Calculated properties

La6SnSiC2 (space group Fm-3m) / r2SCAN meta-GGA / cell volume V: 1112 Å³ / number of atoms in the cell: 40 / volume per atom: 27.80 Å³
LiBa₃Nb₂O₁₁B₂F (space group Amm2) / GGA-PBEsol / cell volume V: 536.8 Å³ / number of atoms in the cell: 40
KLiS (space group P4/nmm) / r2SCAN+rVV10 / cell volume V (Z = 2): 126.9 Å³
Ge₂Ga₂Te₅ (space group P-3m1) / rev-vdW-DF2 / cell volume V (9 atoms): 244.3 Å³ / volume per atom: 27.15 Å³
Ta₄SiH₅ (space group P4/nmm) / r2SCAN meta-GGA / cell volume V (20 atoms): 195.0 Å³ / volume per atom: 9.750 Å³
Ga2Al2NAs2P (space group Cm) / MACE-MPA-0 (machine-learned potential) / cell volume V (32 atoms): 613.1 Å³
Ba8S7O (space group P-3m1) / HSE06 hybrid DFT / cell volume V: 493.4 Å³ / number of atoms in the cell: 16
HfNiSi2 (space group P4/nmm) / r2SCAN+SOC / cell volume V (8 atoms): 117.9 Å³
Rb2Ag2SiS4 (space group Fddd) / r2SCAN+rVV10 / cell volume V (Z = 8): 1833 Å³
InPtCu₇ (space group Imm2) / MACE-MPA-0 (machine-learned potential) / cell volume V: 243.2 Å³ / number of atoms in the cell: 18 / volume per atom: 13.51 Å³
Mn3Fe9Co (space group P1) / r2SCAN meta-GGA / cell volume V: 156.5 Å³ / number of atoms in the cell: 13
PbSiGe₆ (space group I-4) / optB86b-vdW / cell volume V: 405.4 Å³ / number of atoms in the cell: 16 / volume per atom: 25.33 Å³
CsCl-type InPd / DFT-LDA / cell volume V: 33.01 Å³ / number of atoms in the cell: 2 / volume per atom: 16.50 Å³
HgCd₂MgTe₄ (space group Pm) / GGA-PBEsol / cell volume V: 272.3 Å³ / number of formula units Z: 1
Ba2CaSnTe4 (space group P2/m) / SevenNet-l3i5 (machine-learned potential) / cell volume V: 309.1 Å³ / number of atoms in the cell: 8
Ba5Fe5In2(SO4)12 (space group P-1) / r2SCAN+U / cell volume V (Z = 1): 992.9 Å³
GeSi2N4 (space group P63/m) / r2SCAN meta-GGA / cell volume V: 462.0 Å³ / number of formula units Z: 6
cobalt antimony sulfide (CoSbS) (space group Pbca) / PET-MAD-S 1.6 (machine-learned potential) / cell volume V: 403.3 Å³ / number of formula units Z: 8
Zr2Se (space group P4/nmm) / r2SCAN meta-GGA / cell volume V: 129.5 Å³ / number of formula units Z: 2
Cu₂CoO₃ (space group Cmmm) / MACE-MPA-0 (machine-learned potential) (remark: not the ground state) / cell volume V (12 atoms): 123.6 Å³ / volume per atom: 10.30 Å³
Cu₃TlS₂ (space group C2/m) / r2SCAN meta-GGA / cell volume V: 431.5 Å³ / number of atoms in the cell: 24
SnS₂O₆ (space group P-3m1) / rev-vdW-DF2 / cell volume V (9 atoms): 133.9 Å³
Bi₃SbS₂Se₂Te₂ (space group Cm) / rev-vdW-DF2 / cell volume V: 590.4 Å³ / number of atoms in the cell: 20 / volume per atom: 29.52 Å³
AgYBaTe₃ (space group Cmcm) / r2SCAN+rVV10 / cell volume V: 769.2 Å³ / number of formula units Z: 4